At the DFT (r2SCAN) level, tetragonal Li₂TaAl (P4mm) shows a unit cell volume of 66.24 Å³ and a number of atoms in the cell of 4. At the DFT (r2SCAN) level, orthorhombic Ta₃V (Pmm2) shows a unit cell volume of 1305 Å³ and a number of atoms in the cell of 76. At the DFT-PBEsol level, orthorhombic Ca₃Ta₂Nb₄O₁₂ (Pmm2) shows a volume of the conventional unit cell of 518.7 Å³ and a number of atoms in the cell of 42. At the DFT-PBEsol level, Na2HgO2 (I4/mmm) shows a volume of the unit cell of 154.4 Å³ and a number of atoms in the cell of 10. At the SCAN level, tetragonal BaTiO3 (P4mm) shows a unit cell volume (Z = 1) of 64.98 Å³. According to PET-OMat-S (machine-learned potential), tetragonal Ti₂TaWN₂ (P4mm) has a volume of the unit cell of 75.16 Å³ and a number of formula units Z of 1. According to DFT (r2SCAN), orthorhombic BiPO₄ (Pmn2₁) has a volume of the conventional unit cell (12 atoms) of 161.8 Å³. According to DFT (r2SCAN), tetragonal VFeNi₁₄ (P4/mmm) has a volume of the conventional unit cell of 171.4 Å³, a number of atoms in the cell of 16 and a volume per atom of 10.71 Å³. At the DFT (r2SCAN) level, tetragonal TlBa₂Ta₃O₁₀ (P4/mmm) shows a volume of the conventional unit cell of 244.8 Å³ and a number of formula units Z of 1. According to DFT (r2SCAN), ScRhPtZn (F-43m) has a unit cell volume of 242.9 Å³, a number of formula units Z of 4 and a volume per atom of 15.18 Å³. At the SevenNet-l3i5 (machine-learned potential) level, GaAl3P4 (Cc) shows a unit cell volume of 665.1 Å³ and a number of formula units Z of 4. At the SG4 level, wurtzite AlAs (P63mc) shows a unit cell volume (Z = 2) of 90.93 Å³. At the hybrid DFT (HSE06) level, monoclinic Mg₂AgInS₄ (Cm) shows a unit cell volume (16 atoms) of 378.3 Å³. At the DFT (r2SCAN) level, tetragonal BaHfSnTe₅ (I4/mmm) shows a unit cell volume (Z = 4) of 1093 Å³ and a volume per atom of 34.15 Å³. According to DFT-PBEsol, monoclinic GaAlBAs₃ (Cm) has a unit-cell volume (Z = 2) of 233.2 Å³. According to PBE0, tetragonal Ca₃Al₂O₆ (I4/mmm) has a cell volume V of 252.3 Å³ and a number of formula units Z of 2.